Compound, Space group, Functional, Result
tetragonal RbCsAg4P2, I-4m2, rev-vdW-DF2, unit cell volume 525.1 Å³; number of atoms in the cell 16
Zr2Ti3MoN6, Cm, PET-OMat-S (machine-learned potential), volume of the unit cell 254.3 Å³; number of formula units Z 2